Simulation summary

Task: estimate the r2SCAN+rVV10 result for PaOSCl (R3m, no. 160).
Answer: monolayer thickness between outermost atomic centers 3.67 Å, layer strain upon isolation from the bulk 0.0 %, center-to-center distance between adjacent layers in the bulk 6.61 Å and nearest atom-pair distance across the interlayer gap 3.68 Å

Task: estimate the r2SCAN+U result for barium manganese tantalate (Ba3MnTa2O9) (P-3m1, no. 164) (at 600 K).
Answer: ω at 50% κ_ph accumulation (100 nm grains) 79 cm^-1 and ω at 90% κ_ph accumulation (100 nm grains) 335 cm^-1

Task: estimate the r2SCAN+rVV10 result for MoN(10-10) (P63mc) covered by HfO2(001) (P42/nmc) (remark: this method missed its lab check).
Answer: bulk-crystal DC dielectric constant of the film material in the thickness direction 16.9 and ion-clamped dielectric constant of the film's bulk crystal perpendicular to the film plane 4.48

Task: estimate the HSE06 result for a film, in (11-20) orientation, of SnInAu2 (about 8 Å thick (on the ordered crystal's own axes)).
Answer: DOS within ~0.2 eV of E_F 0.311 states/eV per atom